{"formula": "MgTi2VN4", "sg": "I-4m2", "xc": "PBEsol", "total spin moment [μB/formula unit]": 0.00}
{"formula": "Mn6CoIr", "sg": "I4/mmm", "xc": "r²SCAN", "magnetic moment [μB per formula unit]": 8.02}
{"formula": "LiCrSnO4", "sg": "Imma", "xc": "r²SCAN", "magnetic moment per formula unit [μB]": 0.00}
{"formula": "Ca2AgFeO6", "sg": "P2_1/c", "xc": "r²SCAN+U", "magnetic moment per formula unit [μB]": 0.00}
{"formula": "Ca4MnFe3O10", "sg": "P2_1/c", "xc": "r²SCAN+U", "total magnetic moment per formula unit [μB]": 0.00}
{"formula": "CaAl2O4", "sg": "Fd-3m", "xc": "r²SCAN", "magnetic moment per formula unit [μB]": 0.00}
{"formula": "Ca3AlTi2Si3O14F", "sg": "P-1", "xc": "r²SCAN", "total spin moment [μB/formula unit]": 0.00}
{"formula": "BaTh2W6Si6C3", "sg": "Cmmm", "xc": "r²SCAN", "total magnetic moment per formula unit [μB]": 0.00}
{"formula": "Mn2As2O7", "sg": "P-31m", "xc": "r²SCAN+U", "magnetic moment per formula unit [μB]": 0.00}
{"formula": "RaTiO3", "sg": "Cmc2_1", "xc": "r²SCAN", "net moment [μB/formula unit]": 0.00}
{"formula": "Na2GeO3", "sg": "Cmc2_1", "xc": "r²SCAN+rVV10", "magnetic moment per formula unit [μB]": 0.00}
{"formula": "LiHf2H6", "sg": "I4/mmm", "xc": "r²SCAN", "magnetic moment [μB per formula unit]": 0.00}
{"formula": "CdZnMnTe3", "sg": "Imm2", "xc": "r²SCAN", "magnetic moment per formula unit [μB]": 0.00}
{"formula": "BaEu7Er8Te16", "sg": "R-3m", "xc": "r²SCAN+rVV10", "remark": "4f moments left out; the magnetic order is undecided", "magnetic moment per formula unit [μB]": 6.86}
{"formula": "Rb2DyCuCl6", "sg": "Fm-3m", "xc": "LDA", "remark": "another spin order may be lower", "total magnetic moment [μB/formula unit]": 5.0}
{"formula": "Ag2InBSe4", "sg": "I-4", "xc": "r²SCAN", "total magnetic moment [μB per formula unit]": 0.00}